Computed values

Q: What does r2SCAN give for Pd$_8$SnGe$_2$ (#12)?
A: The mean Bader basin volume (Pd) is 16.3 Å³, the mean Bader basin volume (Sn) is 16.4 Å³ and the mean Bader basin volume (Ge) is 12.4 Å³.

Q: What does r2SCAN give for Y$_{10}$Ga$_3$As$_3$ (#189)?
A: The mean Bader basin volume (Y) is 18.9 Å³, the mean Bader basin volume (Ga) is 34.9 Å³ and the mean Bader basin volume (As) is 33.8 Å³.